Calculated properties

We ran PBE0 on tetragonal Ba4O5Sr (I4/m) and found that its magnetic moment is 0.00 μB/formula unit.
We ran GGA-PBEsol on orthorhombic Al2MoO8Sb (Cmmm) (remark: not the ground state) and found that its net magnetic moment is 0.99 μB/formula unit.
We ran optB88-vdW on tetragonal CuFeS2 (I-4) and found that its net moment is 0.00 μB/formula unit.
We ran PBEsol+U on BaCuNiF6 (C2) (remark: another spin order may be lower) and found that its total magnetic moment is 2.00 μB per formula unit.
When MnV2O4 (Fd-3m) is calculated with r²SCAN (remark: the magnetic order is undecided), the magnetic moment is 3.00 μB per formula unit.
We ran GGA-PBEsol on cubic Be8Co5Cu3 (Pm-3m) and found that its net magnetic moment is 0.00 μB/formula unit.
When orthorhombic AlFe2La2Sn (Pnma) is calculated with GGA-PBE, the magnetic moment is 0.00 μB/formula unit.
We ran r²SCAN on LaAu2InO4 (P4mm) and found that its magnetic moment is 0.00 μB per formula unit.
When rhombohedral Co3Cr2Sn2 (R3m) is calculated with GGA-PBEsol (remark: another spin order may be lower), the magnetic moment is 5.03 μB per formula unit.
We ran BEEF-vdW on A15 GaV3 and found that its magnetic moment is 0.94 μB/formula unit.
When orthorhombic BO6Sc3 (Pnma) is calculated with r²SCAN, the magnetic moment per formula unit is 0.00 μB.
When KNiRuBr6 (P312) is calculated with r2SCAN+U+rVV10, the total spin moment is 0.00 μB per formula unit.
When orthorhombic CuInS2 (Pna2_1) is calculated with HSE, the total magnetic moment is 0.00 μB per formula unit.
We ran r²SCAN on Ag11Mg11Fe3AlO3F39 (P3) (remark: the magnetic order is undecided) and found that its magnetic moment is 5.00 μB/formula unit.
When rhombohedral CdGd3O (R-3m) is calculated with GGA-PBEsol, the net magnetic moment is 0.00 μB/formula unit.
When monoclinic AgCu2F8Pd (C2/m) is calculated with r²SCAN, the net moment is 1.00 μB/formula unit.